Computed values

Calculations on B2 WMo with PBE+rVV10L yield a cell volume V of 31.73 Å³ and a number of formula units Z of 1.
With GGA-PBEsol, we obtain for ScGaO3 (R32) a cell volume V (hexagonal axes) of 319.3 Å³ and a number of atoms in the cell of 30.